- hexagonal Ir-Ga-Sn-Pb compound Ir4GaSn2Pb in P-6m2, 2 + 2 superlattice: r2SCAN E_f -0.12 eV atom⁻¹
- tetragonal thallium monoselenide: BEEF-vdW, with its ensemble's spread E_f -0.28 eV atom⁻¹ [measured: formation enthalpy = -61 kJ/mol (α, 298.15 K, electrochemical cell)]
- tetragonal Ba-In-Al compound BaIn6Al2 in P4/mmm: HSE06 E_f -0.11 eV atom⁻¹
- hexagonal thulium silver germanide TmAgGe in P-62m: r2SCAN E_f -0.70 eV atom⁻¹
- cubic Zr-Cu-Ga compound ZrCu4Ga in F-43m: r2SCAN+rVV10 E_f -0.16 eV atom⁻¹
- cubic Li-Mg-Tl compound LiMg2Tl in Fm-3m: r2SCAN E_f -0.15 eV atom⁻¹
- tetragonal Si6MoWCo4 in I4/mmm: HSE06 E_f -0.02 eV atom⁻¹
- WMo3Se8 in P-6m2: r2SCAN+D3(BJ) E_f -0.72 eV atom⁻¹
- tetragonal Sr-Mg-Ir-Ga compound Sr2MgIr3Ga4 in P-4m2: r2SCAN E_f -0.54 eV atom⁻¹
- Mg2Sn3Se8 in P-3m1: r2SCAN+rVV10 E_f -0.70 eV atom⁻¹
- triclinic bismuth technetium oxide BiTcO5 in P-1: r2SCAN+rVV10 E_f -1.47 eV atom⁻¹
- hexagonal Ba4Ge3S9Cl2 in P63: r2SCAN+rVV10 E_f -1.63 eV atom⁻¹
- orthorhombic potassium palladium sulfide K2PdS2 in Immm: r2SCAN+rVV10 E_f -1.09 eV atom⁻¹
- ZrNi4Ga in F-43m: SOGGA E_f -0.47 eV atom⁻¹
- δ′-niobium mononitride: r2SCAN E_f -1.31 eV atom⁻¹ [measured: NbN (phase not stated): formation enthalpy = -1.218 eV/atom (298 K)]
- antifluorite dirubidium oxide: vdW-DF-cx E_f -1.04 eV atom⁻¹ [measured: formation enthalpy = -330 kJ/mol, or -1.14 eV/atom (antifluorite, 298 K)]
- orthorhombic Mn-Co-Ga compound MnCo5Ga6 in Immm: r2SCAN E_f -0.17 eV atom⁻¹
- Cs2Mg3VF12 in C2/m: r2SCAN+U E_f -3.48 eV atom⁻¹
- RbKBeH4 in Cmcm: r2SCAN E_f -0.33 eV atom⁻¹
- rhombohedral RbCd3(CO3)4 in R32: r2SCAN E_f -1.46 eV atom⁻¹
- orthorhombic Mo-Rh-Ir compound Mo3Rh2Ir3 in Immm: r2SCAN E_f -0.26 eV atom⁻¹
- hexagonal barium tantalum niobium oxide BaTaNbO6 in P63: r2SCANh E_f -3.20 eV atom⁻¹
- rhombohedral Sr-Ca-Ag-Al compound SrCa2Ag2Al7 in R-3m: r2SCAN E_f -0.34 eV atom⁻¹
- orthorhombic Re-Pt compound RePt5 in Cmmm: SOGGA E_f -0.04 eV atom⁻¹